Computed values

Calculations on Ce3Pa2PuP6 (cerium protactinium plutonium phosphide) in C2/m, monoclinic with hybrid DFT (HSE06) yield a theoretical bandgap of 0.00 eV.
With DFT (r2SCAN), we obtain for HfRuTe (hafnium ruthenium telluride) in F-43m, cubic a 5d orbital population per Hf atom (occupied states) of 3.0, a VBM-referenced center of mass of the occupied Hf 5d partial DOS of -2.21 eV, a 4d orbital population per Ru atom (occupied states) of 7.6, a VBM-referenced center of mass of the occupied Ru 4d partial DOS of -2.02 eV, a 5s orbital population per Te atom (occupied states) of 1.6 and a VBM-referenced center of mass of the occupied Te 5s partial DOS of -12.67 eV.
With DFT (r2SCAN), we obtain for the (110) facet of PbZrO3 (lead zirconium oxide) in I4/mcm, tetragonal (top layer O, then Zr2O2 and, on the other side, top layer Pb2O2, then O) a mean direction-averaged surface stress (tensile positive) of 0.6 N/m.
With DFT (r2SCAN), we obtain for ScMnFeGe2 (scandium manganese iron germanide) in I-4m2, tetragonal a logarithmic derivative of the magnetic moment with respect to volume of 1.50 and an inverse volume compressibility of 90.8 GPa.
With r²SCAN+U, we obtain for KGe2V3O9 in P63/mmc an ω_max of 1019 cm^-1, a mean vibrational frequency of 384 cm^-1, a θD (from mean phonon frequency) of 736 K, a largest gap in the phonon spectrum of 181 cm^-1, an E_ZPE of 71.4 meV per atom and a specific heat at constant volume at 298 K of 0.575 J g⁻¹ K⁻¹.
Calculations on Mg5Ag3 in Cmmm with hybrid DFT (HSE06) yield a theoretical bandgap of 0.00 eV.
Calculations on Fr3RbAu4 in Pmmm with DFT (r2SCAN) yield a theoretical bandgap of 1.00 eV.
With r²SCAN+rVV10 shifted to the HSE06 gap, we obtain for C3H10N10O2 in P-1, triclinic a long-wavelength refractive index of 1.74, a high-frequency dielectric constant of 3.03, an index of refraction at 589 nm of 1.78, a zero-frequency electronic birefringence Δn(0) of 0.437, an optical birefringence at 589 nm of 0.495 and an Abbe number Vd of 24.
With r²SCAN+rVV10, we obtain for GeTe in Pmmn, orthorhombic a VBM-referenced center of mass of the occupied Te 5p partial DOS of -3.29 eV.
With DFT (r2SCAN), we obtain for Sr2CaWO6 in P21/c a stiffness coefficient c44 of 70.2 GPa, a stiffness coefficient c55 of 62.5 GPa, a stiffness coefficient c66 of 72.3 GPa, a stiffness coefficient c15 of 2.1 GPa, a stiffness coefficient c25 of -8.7 GPa and a stiffness coefficient c35 of 11.3 GPa.
With DFT (LDA), we obtain for CsPSSe2 in Immm (remark: doubtful) an electron effective mass of 1.11 m_e.
With r²SCAN+U, we obtain for LaY3Ti4O12 (lanthanum yttrium titanium oxide) in Pm, monoclinic an E above hull of 10 meV per atom and a mass density of 5.51 g/cc.
Calculations on C6H4N10S2Zn in C2/c, monoclinic with r²SCAN+rVV10 yield a stiffness coefficient c44 of 3.8 GPa, a stiffness coefficient c55 of 2.5 GPa, a stiffness coefficient c66 of 11.2 GPa, a stiffness coefficient c15 of 3.3 GPa, a stiffness coefficient c25 of 1.4 GPa and a stiffness coefficient c35 of -4.1 GPa.
Calculations on LaMnRuC2 (lanthanum manganese ruthenium carbide) in I-4m2, tetragonal with DFT (r2SCAN) yield a plasma frequency of 3.62 eV, a √⟨v_F²⟩ of 3.90 ×10⁵ m/s, a ρ·λ of 16.7 ×10⁻¹⁶ Ω m², a minimum plasma frequency of 2.79 eV, a maximum plasma frequency of 3.98 eV and a product of bulk resistivity and mean free path (ρ0λ) along the optimal axis of 14.2 ×10⁻¹⁶ Ω m².
With r²SCAN+rVV10, we obtain for alpha-SeO2 a Δa/a0 in percent at a ΔV/V0 of 1% of 0.43 and a Δc/c0 in percent at a ΔV/V0 of 1% of 0.15.
Calculations on Sc7C5 in C2/m with DFT (r2SCAN) yield a 3d orbital population per Sc atom (occupied states) of 1.7, a 2p orbital population per C atom (occupied states) of 3.5 and a mean energy of the filled carbon 2p states measured from the Fermi level of -2.36 eV.